magnesium zinc nitride Mg₂ZnN₂ (I4/mmm, tetragonal), zinc-on-nitrogen antisite defect by r2SCAN with HSE06 band edges (remark: further charges may be stable) -> no. of unpaired e⁻ (charge +3) 0.00, no. of unpaired e⁻ (charge +2) 1, no. of unpaired e⁻ (charge +1) 0.00
ZrP₂O₇ (zirconium pyrophosphate) (Pnnm, orthorhombic), lithium in an interstitial position by r2SCAN with HSE06 band edges (remark: further charges may be stable; The perfect crystal gains by a distortion that a defect or a carrier set off in another calculation, so it is probably unstable at 0 K, and these numbers are for the undistorted form) -> no. of unpaired e⁻ (charge +1) 0.00, no. of unpaired e⁻ (charge 0) 1
ordered Hf₀.₈₇₅Zr₀.₁₂₅O₂ (P-1, triclinic), hafnium vacancy, 2i site at (0.33, 0.09, 0.97) by r2SCAN with HSE06 band edges -> no. of unpaired e⁻ (charge +2) 0.00, no. of unpaired e⁻ (charge 0) 0.00, no. of unpaired e⁻ (charge -3) 1, no. of unpaired e⁻ (charge -4) 0.00
ZrO2 (Pca21), interstitial Ti by r2SCAN with HSE06 band edges (remark: further charges may be stable) -> no. of unpaired e⁻ (charge +4) 0.00, no. of unpaired e⁻ (charge +3) 1, no. of unpaired e⁻ (charge +2) 2, no. of unpaired e⁻ (charge +1) 1, no. of unpaired e⁻ (charge 0) 0.00
Ag₄SiO₄ (silver orthosilicate) (P4₂/n, tetragonal), chlorine dopant on an oxygen site by r2SCAN with HSE06 band edges (remark: further charges may be stable) -> no. of unpaired e⁻ (charge +1) 0.00, no. of unpaired e⁻ (charge 0) 1
Li7NbO6 (R3), Mg on Li's site, site 3a at 0 0 0 by r2SCAN with HSE06 band edges (remark: further charges may be stable; The perfect crystal gains by a distortion that a defect or a carrier set off in another calculation, so it is probably unstable at 0 K, and these numbers are for the undistorted form) -> no. of unpaired e⁻ (charge +1) 0.00, no. of unpaired e⁻ (charge 0) 1
monoclinic silver antimony sulfide (C2/c, monoclinic), fluorine dopant on a sulfur site, Wyckoff site 8f, x = 0.14, y = 0.15, z = 0.7 by r2SCAN with HSE06 band edges -> no. of unpaired e⁻ (charge +1) 0.00, no. of unpaired e⁻ (charge 0) 1, no. of unpaired e⁻ (charge -1) 0.00
bulk Janus 3R-molybdenum sulfide selenide, molybdenum vacancy by r2SCAN+rVV10 with HSE06 band edges (remark: further charges may be stable) -> no. of unpaired e⁻ (charge 0) 2, no. of unpaired e⁻ (charge -1) 1, no. of unpaired e⁻ (charge -2) 0.00, no. of unpaired e⁻ (charge -3) 1
La₂GeI₂ (R-3m, rhombohedral), boron dopant on a germanium site by r2SCAN+rVV10 with HSE06 band edges -> no. of unpaired e⁻ (charge 0) 1, no. of unpaired e⁻ (charge -1) 0.00
silver copper aluminum telluride AgCuAl₂Te₄ (I-42m, tetragonal), aluminum vacancy by r2SCAN+rVV10 with HSE06 band edges (remark: further charges may be stable) -> no. of unpaired e⁻ (charge -1) 2, no. of unpaired e⁻ (charge -2) 1, no. of unpaired e⁻ (charge -3) 0.00
pyrochlore scandium disilicate, fluorine dopant on an oxygen site, Wyckoff site 48f, x = 0.43, y = 0.12, z = 0.12 by r2SCAN with HSE06 band edges (remark: further charges may be stable) -> no. of unpaired e⁻ (charge +1) 0.00, no. of unpaired e⁻ (charge 0) 1
orthorhombic Ba2SiO4 (Pnma), Ni on Si's site by r2SCAN with HSE06 band edges -> no. of unpaired e⁻ (charge +2) 0.00, no. of unpaired e⁻ (charge -1) 3, no. of unpaired e⁻ (charge -2) 2, no. of unpaired e⁻ (charge -3) 1, no. of unpaired e⁻ (charge -4) 0.00